Computed values

SbTeI (C2/m, no. 12) / r²SCAN+rVV10 / calculated Kane energy of the transition across the least direct gap 1.19 eV / calculated height of the onset of absorption above the band gap 0.46 eV
ε-InSe (P-6m2, no. 187) / r²SCAN+rVV10 / mean on site force constant (In) 127 N/m / mean on site force constant (Se) 113 N/m
InGaN2 (I-42d) / DFT (r2SCAN) / highest phonon frequency 674 cm-1 / highest longitudinal phonon frequency at gamma 670 cm-1 / mean phonon frequency 375 cm-1 / Debye temperature of the mean phonon frequency 719 K / widest phonon gap 191 cm-1 / zero point energy 69.7 meV/atom
gupeiite (Fe3Si), beryllium replacing silicon (Be_Si), 1 in 8 / PBEsol+DMFT / largest lasting moment of a d shell in the paramagnet 2.322 μB / largest instantaneous moment of a d shell 2.593 μB
CaFe2NpO6 (P1, no. 1) / r²SCAN+U / volume 12.8 Å³/atom
FeHCl6 (C2/m), at 2 GPa / rVV10 / volume 19.2 Å³/atom
ScGa3S6 (R-3, no. 148) / DFT (r2SCAN) / energy of formation -1.02 eV/atom
C22H32CdN12O10 (P-1, no. 2) / r²SCAN+rVV10 shifted to the HSE06 gap / refractive index at 589 nm (at 28° from c) 1.50 / refractive index at 589 nm (at 45° from a) 1.88 / refractive index at 589 nm (another way at 45° from a) 1.97
SrVO3 (P21/m, no. 11), at 600 K / r²SCAN+U / lattice thermal conductivity within one 100 nm grain (a) 1.9 W/(m K) / lattice thermal conductivity within one 100 nm grain (b) 2.9 W/(m K) / lattice thermal conductivity within one 100 nm grain (c) 1.2 W/(m K)
amorphous Zn38Ge30W20Ga12 oxide / r²SCAN+rVV10 (remark: a learned potential made the glass) / density 5.36 g/cm³
ZnInGaO4 (R3m, no. 160), titanium replacing indium (Ti_In) / DD-RSH-CAM (remark: further charges may be stable) / transition level above valence band (+1/0) 3.49 eV
NaZnN (I4/mmm, no. 139) / r²SCAN+rVV10 / mean surface energy of the equilibrium shape 0.44 J/m² / share of the equilibrium shape on its main form of face 70 % / flatness of the equilibrium shape 1 / elongation of the equilibrium shape 1.24 / sphericity of the equilibrium shape 0.82 / formation energy of a 5 nm particle -0.063 eV per atom